DFT-PBEsol run on AgYTe2 in P-421m finished: unit cell volume (8 atoms) = 225.4 Å³
r2SCAN+rVV10 run on KTaCl6 in Pmmn finished: unit cell volume = 469.4 Å³, number of formula units Z = 2, volume per atom = 29.34 Å³
PET-OMat-S (machine-learned potential) run on magnesium selenate in Cmcm finished: unit cell volume = 306.3 Å³, number of atoms in the cell = 24
EAM (force field) run on TiTaWMo in Cmm2 finished: unit cell volume = 133.5 Å³, number of formula units Z = 2